{"formula": "Ti₂Sn₂TeS₃Se₄", "sg": "P1", "xc": "r2SCAN", "mean bond length at the Te site for 2-fold coordination [Å]": 2.683}